First-principles data

r2SCAN shifted to the HSE06 gap predicts that KNpVO6 (C2) has a RI (long-wavelength limit) of 1.80, an electronic dielectric constant of 3.26, a n(589 nm) of 1.84, a Δn(λ → ∞) of 0.184, a Δn(589 nm) of 0.199 and a νd of 33.